Calculated properties

At the r²SCAN with HSE06 band edges level, interstitial Si in LiSi2N3 in Cmc21 (in the growth that favours it most) shows a ΔEf(q = -3) with the Fermi energy at the VBM of 21.87 eV. According to r²SCAN, LaPd4B in P6/mmm has a plasma energy of 3.74 eV, an rms band velocity at the Fermi level of 5.49 ×10⁵ m/s, a ρ0λ product of 20.9 ×10⁻¹⁶ Ω m², a lowest plasma frequency ωp of 2.33 eV, a maximum Drude plasma frequency of 5.58 eV and an electrical resistivity times electron mean free path (ρ·λ) for transport along the best axis of 10.3 ×10⁻¹⁶ Ω m². At the r²SCAN level, apatite-type V₃Sr₅O₁₂F shows a vibrational Helmholtz free energy at 50 K of 63 meV/atom, a vibrational Helmholtz free energy at 100 K of 61 meV/atom, a vibrational Helmholtz free energy at 200 K of 48 meV/atom, a vibrational Helmholtz free energy at 298 K of 27 meV/atom, a vibrational Helmholtz free energy at 600 K of -72 meV/atom and a vibrational Helmholtz free energy at 1000 K of -260 meV/atom. At the HSE level, B on Ge's site next to Sb on Ge's site in diamond-cubic Ge in Fd-3m shows a pair binding energy for (B_Ge–Sb_Ge) (q = 0) formed from B_Ge (q = -1) + Sb_Ge (q = +1) (positive means attraction) of 0.40 eV. According to r²SCAN+U, monoclinic MoErSr₂O₆ in P2₁/c has a μ_net without 4f moments of 1 μB per formula unit and a magnetization μ₀M without 4f moments of 0.085 T. At the r²SCAN+rVV10 level, Cd(NH3)2F2 in C2/m shows a hole mass mh at 3 degrees from [101] of 0.93 mₑ, an effective mass of holes at 21° to the c-axis of 3.3 mₑ and a b-axis hole effective mass of 3.7 mₑ. At the r²SCAN level, Pd9AuSb2 in P4/mmm shows a Pd-4d N(EF) per eV per Pd atom of 0.46, an Au-5d N(EF) per eV per Au atom of 0.21, a Sb-5s N(EF) per eV per Sb atom of 0.060 and a Sb-5p N(EF) per eV per Sb atom of 0.20. At the r²SCAN level, the (110) facet of tetragonal AgBSe₂ in I4̄2d (10.0 Å film) shows a surface electron affinity of 3.70 eV.